Calculated properties

- Co<sub>2</sub>NiIn<sub>2</sub> in R3m: HSE cell volume V (hexagonal axes, 15 atoms) 232.5 Å³, volume per atom 15.50 Å³
- Cs<sub>2</sub>ZrCl<sub>6</sub> in P-3m1: vdW-DF-cx cell volume V (Z = 1) 269.9 Å³
- ordered In<sub>0.75</sub>Al<sub>0.25</sub>As<sub>0.75</sub>Sb<sub>0.25</sub> in Pmm2: HSE cell volume V 228.5 Å³, number of atoms in the cell 8
- PtPb<sub>4</sub> in Ccce: GGA-PBEsol cell volume V (20 atoms) 539.9 Å³
- SnMo<sub>3</sub>Se<sub>2</sub>Te<sub>6</sub> in P3m1: BEEF-vdW cell volume V 326.2 Å³, number of atoms in the cell 12
- wurtzite InN in P63mc: GGA-PBEsol cell volume V 62.13 Å³, number of atoms in the cell 4
- LiIn4AlSe3S5 in R3m: r2SCAN+rVV10 cell volume V (hexagonal axes, 42 atoms) 937.4 Å³
- Cs<sub>2</sub>AgCuBr<sub>6</sub> in C2/m: HSEsol cell volume V (Z = 2) 635.8 Å³, volume per atom 31.79 Å³
- TiIrAl<sub>4</sub> in Cmmm: HSE cell volume V (Z = 2) 218.9 Å³
- Ca5Mg4 in I4/mmm: r²SCAN cell volume V 579.8 Å³, number of formula units Z 2
- TcN in P6<sub>3</sub>/mmc: r²SCAN cell volume V (Z = 2) 38.28 Å³
- ordered In<sub>0.5</sub>Al<sub>0.5</sub>ScSb<sub>2</sub> in R3m: GAM cell volume V (hexagonal axes) 865.0 Å³, number of atoms in the cell 24